First-principles data

InCrF₆ (R-3) by r2SCAN+U -> root-mean-square displacement of indium along the c axis at 298 K 0.077 Å, In RMS displacement ⊥ c at 298 K 0.083 Å, root-mean-square displacement of chromium along the c axis at 298 K 0.073 Å, Cr RMS displacement ⊥ c at 298 K 0.079 Å, root-mean-square displacement of fluorine along the c axis at 298 K 0.115 Å, F RMS displacement ⊥ c at 298 K 0.110 Å